Computed values

Within r2SCAN, rhombohedral TiMgF6 in R-3 (at 600 kelvin) is found to have a lattice thermal conductivity (κl) along [100] of 2.1 W m-1 K-1, a κL,b of 2.1 W m-1 K-1 and a lattice thermal conductivity along the c axis of 2.6 W m-1 K-1.

hexagonal MoWSe4 in P-6m2 (at 300 kelvin) was studied in r²SCAN+rVV10, where its lattice thermal conductivity (κl) along [100] equals 52 W m-1 K-1, its κL,b equals 52 W m-1 K-1 and its lattice thermal conductivity along the c axis equals 1.7 W m-1 K-1.

orthorhombic Zr2CaTeO8 in Cmmm (at 600 kelvin) was studied in r2SCAN, where its lattice contribution to the thermal conductivity equals 5.1 W m-1 K-1, its κL (isotopically pure) equals 5.2 W m-1 K-1, its lattice thermal conductivity κL for 100 nm grains equals 4.0 W m-1 K-1, its lattice thermal diffusivity αL equals 1.7 mm²/s, its volumetric heat capacity at constant volume equals 2.98 MJ/(m³ K) and its anharmonic phonon line width in % of frequency (heat-capacity-weighted average) equals 4.9.

orthorhombic VAlSr2O5 in Ima2 (at 300 kelvin) was studied in r²SCAN+U, where its lattice thermal conductivity (κl) along [100] equals 3.4 W m-1 K-1, its κL,b equals 4.9 W m-1 K-1 and its lattice thermal conductivity along the c axis equals 5.7 W m-1 K-1.

Within r2SCAN, CaFe2O4-type Y2SrO4 (at 600 kelvin) is found to have a lattice contribution to the thermal conductivity of 2.3 W m-1 K-1, a κL (isotopically pure) of 2.3 W m-1 K-1, a lattice thermal conductivity κL for 100 nm grains of 2.1 W m-1 K-1, a lattice thermal diffusivity αL of 0.87 mm²/s, a volumetric heat capacity at constant volume of 2.70 MJ/(m³ K) and an anharmonic phonon line width in % of frequency (heat-capacity-weighted average) of 5.6.

CuIn3P2S2 in P-4m2 (at 300 K) was studied in r2SCAN, where its lattice thermal conductivity (κl) along [100] equals 8.7 W m-1 K-1, its κL,b equals 8.7 W m-1 K-1 and its lattice thermal conductivity along the c axis equals 6.5 W m-1 K-1.

trigonal SrBa2O3 in P-3m1 (at 300 kelvin) was studied in r2SCAN, where its lattice contribution to the thermal conductivity equals 3.0 W m-1 K-1, its κL (isotopically pure) equals 3.0 W m-1 K-1, its lattice thermal conductivity κL for 100 nm grains equals 2.4 W m-1 K-1, its lattice thermal diffusivity αL equals 1.5 mm²/s, its volumetric heat capacity at constant volume equals 1.94 MJ/(m³ K) and its anharmonic phonon line width in % of frequency (heat-capacity-weighted average) equals 6.1.

Sr2SnS4 in Ama2 (at 300 K) was studied in r²SCAN+rVV10, where its lattice thermal conductivity (κl) along [100] equals 0.67 W m-1 K-1, its κL,b equals 0.60 W m-1 K-1 and its lattice thermal conductivity along the c axis equals 0.79 W m-1 K-1.